Simulation summary

r2SCAN+rVV10 run on WN(101̄0) [P6̄m2]/PbS(100) [Fm3̄m] junction (remark: this method failed a lab check: work of separation) finished: work of separation = 0.85 J/m^2
r2SCAN+rVV10 run on C₁₄H₁₄Cl₂Zr (C2/c) finished: formation enthalpy = -0.2 eV/atom
r2SCAN+SOC run on GaIn₆P₂As₅ (R3m) (remark: doubtful: it includes the strain energy of another functional's geometry) finished: formation enthalpy = -0.4 eV/atom
PBEsol run on Mg₂Cd₄TeSSe₄ (C2/m) finished: polycrystalline shear modulus in the Voigt-Reuss-Hill approximation = 33.45 GPa, Young's modulus (Voigt–Reuss–Hill average) = 85.90 GPa, Poisson's ratio (Hill) = 0.284, longitudinal acoustic velocity (polycrystalline average) = 4.263 km/s, transverse acoustic velocity v_T in polycrystalline form = 2.341 km/s, θ_D from elastic constants = 276.9 K
r²SCAN run on Ni4S (P-421c) finished: lightness in the CIE L*a*b* color space = 76, CIELAB a* (+ red, − green) = -1, b* (CIELAB color) = 1, C* value in CIELAB color space = 1
r²SCAN run on cobalt-iron-boron glass (42 at.% Co, 40 at.% Fe and 18 at.% B) (remark: a learned potential made the glass) finished: material density = 7.893 g/cm^3, average number of nearest neighbors per atom = 12.345, bond length averaged over all bonds = 2.455 Å, formation energy per atom = 0.010 eV/atom
r2SCAN with spin–orbit coupling run on MgSnTe₂ (R3̄m), electrons as charge carriers (remark: The undoped crystal's own electrons and holes change the coefficient by 10 μV/K or more up to 10²⁰ per cm³ at 300 K, up to 10²⁰ at 600 K and up to 10²⁰ at 900 K, and the second set's often at heavier doping and lower temperature too. Those values hang on the overlap, and on giving electrons and holes the same relaxation time. r2SCAN can close a real gap. HSE06 gives these bands no gap) finished: peak thermoelectric power factor per relaxation time at 300 K = 16 ×10¹⁰ W/(m K² s), peak thermoelectric power factor per relaxation time at 600 K = 51 ×10¹⁰ W/(m K² s), peak thermoelectric power factor per relaxation time at 900 K = 93 ×10¹⁰ W/(m K² s)
HSE06 run on Ce₃O₄Te (P4/mmm) finished: largest sphere-integrated Ce moment magnitude = 0.88 μ_B
r²SCAN run on HfNbGa₂ (Amm2) finished: ratio of absorption cross-section to particle volume for a small sphere suspended in water at wavelengths of 400 to 700 nm = 14 μm²/μm³, ratio of absorption cross-section to particle volume for a small sphere suspended in water at wavelengths of 700 to 1350 nm = 5.6 μm²/μm³
r²SCAN run on P₄ON₆ (Pnnm) finished: bulk modulus divided by modulus of rigidity = 2.17, v_l = 10.1 km/s, transverse sound velocity = 5.41 km/s, mean acoustic wave velocity = 6.05 km/s, T_Debye = 765 K, minimal lattice thermal conductivity (k_min) = 2.1 W m⁻¹ K⁻¹
r2SCAN+rVV10 run on ZnGa₂Te₂S₂ (C2) finished: electric field gradient V_zz at Zn = -1.59 ×10²¹ V/m², electric field gradient asymmetry η at the zinc nucleus = 0.49, unsigned quadrupole coupling constant (QCC) of Zn = 4.70 MHz, highest zero-field quadrupole resonance frequency of the Zn nuclei = 1.35 MHz, electric field gradient V_zz at Te = -29.0 ×10²¹ V/m², electric field gradient asymmetry η at the tellurium nucleus = 0.60
r2SCAN+rVV10 run on PaOTeBr (R3m) finished: conduction-band effective mass = 4.20 m₀
r2SCAN+rVV10 run on Ge(111) [Fd3̄m]/Bi₄O₇(010) [P1̄] junction finished: work of separation = 1.43 J/m^2, shortest interatomic distance across the interface = 1.77 Å, interface dipole potential = 1.04 eV
r2SCAN+rVV10 run on Zr₃O₅Se (Pmmn) finished: cell volume per atom = 13 A^3/atom
r2SCAN+rVV10 run on HfRe₂N₆ (Pbcn) finished: formation enthalpy = -0.4 eV/atom
r2SCAN+U run on MgZnNiTi₃O₉ (P3) finished: calculated direct band gap = 3.46 eV
r²SCAN run on MgIr₂B₂ (I4/mmm) finished: Ir 5d partial density of states at the Fermi level per eV per Ir atom = 0.24, B 2p partial density of states at the Fermi level per eV per B atom = 0.059
HSE06 run on SrP₄ (P2₁/c) finished: calculated energy band gap = 0.8 eV
r2SCAN with HSE06 band edges run on LiBa₂ReN₄ (P2₁/m), Li vacancy, at the allowed chemical potentials that minimize its formation energy (remark: further charges may be stable) finished: defect formation energy E^f for a mid-gap Fermi level = 0.97 eV
r²SCAN run on Cu₂ZnSiTeSe₃ (Cm), for T = 300 K finished: lattice thermal conductivity along the a axis = 5.5 W m⁻¹ K⁻¹, κ_L,b = 5.2 W m⁻¹ K⁻¹, lattice thermal conductivity along the c axis = 5.2 W m⁻¹ K⁻¹
HSE06 run on Tl2LaNpS4 (P2/m) finished: calculated direct band gap = 2.05 eV
r2SCAN+U run on CsCdPuCl₆ (Imma) finished: Pu-projected spin moment magnitude from a calculation with spin-orbit coupling = 4.55 μ_B, net spin moment μ_S from a spin-orbit calculation = 4.85 μB per formula unit
r²SCAN run on CsRbC₂ (Pnma) finished: convex hull distance ΔE_hull = 222 meV per atom, E_coh per atom = 3.99 eV/atom, D_calc = 3.42 g/cm^3
r2SCAN+rVV10 run on Ba3Au3P2 (Cmcm) finished: ρλ along the worst axis = 220 ×10⁻¹⁶ Ω m²